Li2PtSi in F-43m, no. 216 by DFT-r2SCAN -> mean imaginary relative permittivity ε″ due to interband transitions in the 800–2500 nm range 17.5, average 700–1350 nm optical absorption per particle volume for a small spherical nanoparticle in water 1.5 μm² per μm³, average 400–700 nm optical absorption per particle volume for a small spherical nanoparticle in water 50.2 μm² per μm³
WAlN2 in P3m1 by r2SCAN+SOC -> DOS within ~0.2 eV of EF 0.640 states/eV per atom, mean Fermi velocity ⟨vF⟩ 2.371 10⁵ m/s
Li2Mg2In in R-3m, no. 166 by DFT-r2SCAN -> width of the photon-energy interval showing hyperbolic behaviour 0.00 eV, chroma 2, L* 89, redness (a*) -1, b* -1, minimum plasma frequency over polarization directions 5.11 eV
Pb2ZnTeO6 in R-3, no. 148 by DFT-r2SCAN -> calculated density 9.07 g/cm^3, signed distance to the hull of all other phases (positive above) 33 meV per atom, E_coh 3.94 eV per atom